| compound | symmetry | theory | result |
|---|---|---|---|
| NiTa₂O₆ (nickel tantalate) | No. 60 | r2SCAN+U | magnetization 0.23 T |
| NSr₆Zn | No. 12 | r2SCAN+rVV10 | magnetization 0.040 T; spin polarisation P(EF) 18 % |
| Ga₄V₃ | No. 129 | r2SCAN | magnetization 0.008 T; spin polarisation P(EF) -14 % |